First-principles data

rhombohedral GeP2S6 in R3 / r2SCAN+rVV10 / energy of formation -0.26 eV per atom
BaCu2CrS4 in I222 / r2SCAN / energy of formation -0.97 eV per atom
rhombohedral NaUSn2S6 in R3 / r2SCAN+rVV10 / energy of formation -0.94 eV per atom
Rh3PtBi4 in P2/m / r2SCAN / energy of formation -0.21 eV per atom
triclinic LiSiTe2 in P-1 / r2SCAN+rVV10 / energy of formation -0.52 eV per atom
tetragonal ScNbGa in P4/nmm / r2SCAN / energy of formation -0.49 eV per atom
monoclinic U2Cm3O10 in Cm / r2SCAN+U / energy of formation -3.58 eV per atom
Y4MgS7 in Cm / r2SCAN / energy of formation -2.26 eV per atom
tetragonal Cu2GaBS4 in I-4 / HSE06 / energy of formation -0.58 eV per atom
monoclinic K2U2PuSe6 in C2/m / r2SCAN+rVV10 / energy of formation -1.68 eV per atom
Ti2GaAl5Ge in I-4m2 / r2SCAN / energy of formation -0.36 eV per atom
Ga2ThBr6 in Pnnm / r2SCAN+rVV10 / energy of formation -1.28 eV per atom